formula & space group & method & remark & result \\
\hline
Al$_{2}$Y$_{3}$La$_{3}$C$_{2}$ & Fmmm & r2SCAN meta-GGA & - & volume of the conventional unit cell (40 atoms) 1038 Å³ \\
PtFe$_{3}$Zr$_{8}$ & C222 & r2SCAN meta-GGA & - & volume of the conventional unit cell (24 atoms) 460.2 Å³ \\
PdAg3Au4 & I4/mmm & r2SCAN meta-GGA & - & volume of the conventional unit cell (Z = 2) 272.6 Å³ \\
Rh$_{2}$Ta & C2/m & DFT (PBEsol) & - & volume of the conventional unit cell (6 atoms) 88.76 Å³ \\
LaRhPb & P-62m & DFT (PBE) & - & volume of the conventional unit cell 219.7 Å³; number of formula units Z 3 \\
SrCd5Bi4 & P-3m1 & SevenNet-0 (machine-learned potential) & - & volume of the conventional unit cell 321.6 Å³; number of formula units Z 1 \\
MgLi$_{2}$C$_{2}$O$_{6}$ & R$\bar{3}$ & rSCAN & - & volume of the conventional unit cell (hexagonal axes) 295.4 Å³; number of formula units Z 3; volume per atom 8.950 Å³ \\
Pt2ZnCoO4 & P2/m & MACE-MPA-0 (machine-learned potential) & - & volume of the conventional unit cell 89.66 Å³; number of formula units Z 1 \\
Hf$_{9}$ScN$_{12}$ & P2/m & r2SCAN meta-GGA & - & volume of the conventional unit cell (22 atoms) 275.2 Å³ \\
SrYSi2 & Amm2 & PET-OMAD-S (machine-learned potential) & - & volume of the conventional unit cell 188.4 Å³; number of atoms in the cell 8 \\
SiO2 & P6222 & AM05 & - & volume of the conventional unit cell (Z = 3) 125.1 Å³ \\
C2Cl6 & C2/m & r²SCAN+rVV10 & - & volume of the conventional unit cell 348.6 Å³; number of atoms in the cell 16 \\
In2MoO4(TeO3)2 & P21/c & r²SCAN+rVV10 & - & volume of the conventional unit cell (60 atoms) 804.0 Å³ \\
AlNaGe & P4/nmm & B3LYP & - & volume of the conventional unit cell (Z = 2) 131.2 Å³ \\
Li$_{5}$In$_{3}$O$_{4}$ & C2/m & MACE-MPA-0 (machine-learned potential) & doubtful: it relaxed to a cell whose proportions differ from the given one's by over 8% & volume of the conventional unit cell 324.3 Å³; number of atoms in the cell 24 \\
Y$_{2}$O$_{3}$ & P2$_{1}$/m & DFT (PBEsol) & - & volume of the conventional unit cell (Z = 4) 268.6 Å³ \\
AcBa$_{2}$TlO$_{5}$ & Cmc2$_{1}$ & r2SCAN meta-GGA & - & volume of the conventional unit cell (36 atoms) 709.6 Å³; volume per atom 19.71 Å³ \\
Cu$_{4}$Se$_{3}$ & I4$_{1}$/amd & MACE-MPA-0 (machine-learned potential) & - & volume of the conventional unit cell 629.7 Å³; number of formula units Z 4 \\
WZnF$_{6}$ & P312 & MACE-MPA-0 (machine-learned potential) & - & volume of the conventional unit cell 109.0 Å³; number of atoms in the cell 8; volume per atom 13.63 Å³ \\
TiAg2Al3 & Pm & r2SCAN meta-GGA & - & volume of the conventional unit cell (6 atoms) 97.59 Å³ \\
SnCu$_{2}$MgS$_{4}$ & P$\bar{4}$2m & r2SCAN meta-GGA & - & volume of the conventional unit cell 164.4 Å³; number of atoms in the cell 8; volume per atom 20.55 Å³ \\
ThOS & P4/nmm & DFT (PBE) & - & volume of the conventional unit cell 107.4 Å³; number of atoms in the cell 6 \\
Cs$_{6}$LaScAs$_{4}$O$_{16}$ & P2/c & r2SCAN meta-GGA & - & volume of the conventional unit cell 1070 Å³; number of formula units Z 2; volume per atom 19.10 Å³ \\
Nb$_{2}$Ta$_{2}$HfSi$_{5}$ & R3m & DFT (PBE) & - & volume of the conventional unit cell (hexagonal axes, 30 atoms) 524.6 Å³; volume per atom 17.49 Å³ \\